compound; symmetry; theory; result
In2NpBr6; P2_1/c, #14; r2SCAN+rVV10 shifted to the HSE06 gap; "refractive index at 589 nm (perpendicular to the bc plane) 2.35; refractive index at 589 nm (along b) 2.40; refractive index at 589 nm (along c) 2.41"
La2BiCuSe5; Cmc21; r2SCAN+rVV10 shifted to the HSE06 gap; "refractive index at 589 nm (along a) 4.21; refractive index at 589 nm (along b) 4.37; refractive index at 589 nm (along c) 3.88"
RbPbBiBr6; P-31c, #163; r2SCAN shifted to the HSE06 gap with spin–orbit coupling; "refractive index at 589 nm (across c) 2.22; refractive index at 589 nm (along c) 2.18"
La3AlVSe7; P6_3, #173; r2SCAN+rVV10 shifted to the HSE06 gap; "refractive index at 589 nm (across c) 2.76; refractive index at 589 nm (along c) 2.77"
SrCa2AsCl3; P4/mmm; r2SCAN+rVV10 shifted to the HSE06 gap; "refractive index at 589 nm (across c) 2.21; refractive index at 589 nm (along c) 2.13"
C14H15N3S; P-1, #2; r2SCAN+rVV10 shifted to the HSE06 gap; "refractive index at 589 nm (at 26° from c) 1.72; refractive index at 589 nm (at 3° from b) 2.00; refractive index at 589 nm (at 42° from a) 2.09"
SrScF5; Immm, #71; r2SCAN shifted to the HSE06 gap; "refractive index at 589 nm (along a) 1.41; refractive index at 589 nm (along b) 1.40; refractive index at 589 nm (along c) 1.43"
LiHgPO4; P-421m; r2SCAN shifted to the HSE06 gap; "refractive index at 589 nm (across c) 1.84; refractive index at 589 nm (along c) 1.75"